formula & space group & case & method & DOS within ~0.4 eV of EF [states/eV per atom] \\
\hline
Pb3Si5Ge8 & R3m & on the lattice of Sn3Si5Ge8 & r2SCAN & 0.127 \\